First-principles data

| Compound | Space group | Functional | Result |
|---|---|---|---|
| wurtzite cadmium monoxide | - | SCAN | unit cell volume 64.53 Å³; number of atoms in the cell 4 |
| Ti₂Cd | C2/m, no. 12 | DFT (r2SCAN) | cell volume V (6 atoms) 109.4 Å³ |
| ScB₇N₈ | Imm2, no. 44 | r²SCAN+D3(BJ) | cell volume (Z = 2) 309.9 Å³ |
| TiNi₆Al | Pmm2, no. 25 | DFT (PBEsol) | unit cell volume 89.19 Å³; number of atoms in the cell 8 |